| crystal | symmetry | theory | refractive index at long wavelengths | electronic permittivity | refractive index at 589 nm | birefringence at long wavelengths | birefringence at 589 nm | onset of direct absorption at 1 per μm [eV] |
|---|---|---|---|---|---|---|---|---|
| Sr2WN3 | P-1 | r²SCAN shifted to the HSE06 gap | 2.47 | 6.08 | 2.77 | 0.242 | 0.404 | 1.87 |